First-principles data

With r²SCAN, we obtain for Y3Mg2Ru (space group Cmmm, #65) a Fermi-level DOS projected onto Y 4d orbitals (per eV per Y atom) of 0.57 and a Fermi-level DOS projected onto Ru 4d orbitals (per eV per Ru atom) of 0.28.
Calculations on the Co 2p core level of CoRu3 (space group P-6m2) (reference: CoTe2, in space group 164) with r²SCAN yield a XPS binding energy referenced to EF of 778.29 eV, a core-level binding energy shift of 0.23 eV, a ΔBE (initial-state contribution) of 0.86 eV and a final-state contribution to the core-level shift of -0.63 eV.
Calculations on AlSiTe3 (space group P-31m, #162) with diffusion Monte Carlo on cohesion (with LDA's fixed nodes) yield a diffusion Monte Carlo cohesive energy of 3.44 eV/atom.
With r²SCAN+rVV10, we obtain for K2Pa2PuSe6 (space group C2/m, #12) a ΔHf of -1.68 eV/atom.
Calculations on ZrMo2SiC4 (space group P3m1, #156) (-0.5% biaxial strain in the (10-10) plane) with LDA yield an electronic DOS in a window of about ±0.2 eV centered on the Fermi energy of 0.346 states/eV per atom.
Calculations on a neutral S vacancy (site 2 of 4) in TaTi2SnS8 (space group C2/m) (24-atom cell) with rVV10 yield an electronic DOS in a window of about ±0.4 eV centered on the Fermi energy of 0.591 states/eV per atom.
With r²SCAN+rVV10, we obtain for wurtzite ZnTe (space group P63mc) a highest AO figure of merit for longitudinal acoustic waves of 8.13 10⁻¹⁵ s³/kg, a maximum Brillouin figure of merit n⁷p²/(ρv) of 56.1 10⁻⁹ m² s/kg, a pressure dependence of the mean index of refraction d⟨n⟩/dP of -2.31 10⁻³ per GPa and a stress-optical constant C_max of 24.3 per TPa.
Calculations on InGa3P3Sb (space group R3m, #160) (+1% biaxial strain in the (0001) plane, other dimensions held) with GFN1-xTB (tight binding) yield a softest optical mode frequency at q = 0 (negative if unstable) of 34.58 cm-1.